Calculated properties

Calculations on Ba2CrNbS4O2 (space group I4/mmm) with MS1 (remark: not the ground state; doubtful: the cell and its end members may not have kept one structure) yield an energy of mixing from Ba2CrNbO6 and Ba2CrNbS6 in the Fm-3m structure of 35.22 meV/atom.
Calculations on Fe5Ni (space group P4/mmm) with r2SCAN yield a log moment slope with log volume of 0.42 and a hydrostatic bulk modulus of 183 GPa.